| Compound | Space group | Method | Result |
|---|---|---|---|
| orthorhombic calcium titanium trioxide | - | r²SCAN | average surface energy γ_avg of the Wulff particle 1.18 J/m^2; percentage area of the main crystallographic form in the equilibrium habit 46 %; equilibrium morphology flatness 1.003; elongation of the Wulff shape 1; sphericity of the Wulff shape 0.94; ΔE_f (5 nm particle) -3.342 eV atom⁻¹ |
| Ga2Ta | Cmmm, orthorhombic | r²SCAN | average surface energy γ_avg of the Wulff particle 1.07 J/m^2; percentage area of the main crystallographic form in the equilibrium habit 86 %; equilibrium morphology flatness 1; elongation of the Wulff shape 1.01; sphericity of the Wulff shape 0.87; ΔE_f (5 nm particle) -0.019 eV atom⁻¹ |
| NaCa3Dy2Ru6Si6 | P4mm | r²SCAN | average surface energy γ_avg of the Wulff particle 0.68 J/m^2; percentage area of the main crystallographic form in the equilibrium habit 72 %; equilibrium morphology flatness 4.85; elongation of the Wulff shape 1; sphericity of the Wulff shape 0.62; ΔE_f (5 nm particle) -0.596 eV atom⁻¹ |
| K2Zn13Se14 | P-4m2 | r2SCAN+rVV10 | average surface energy γ_avg of the Wulff particle 0.37 J/m^2; percentage area of the main crystallographic form in the equilibrium habit 53 %; equilibrium morphology flatness 2.4; elongation of the Wulff shape 1; sphericity of the Wulff shape 0.75; ΔE_f (5 nm particle) -0.778 eV atom⁻¹ |
| B2BrCo4La3Si2 | P4/mmm, tetragonal | r²SCAN | average surface energy γ_avg of the Wulff particle 0.33 J/m^2; percentage area of the main crystallographic form in the equilibrium habit 81 %; equilibrium morphology flatness 9.27; elongation of the Wulff shape 1 |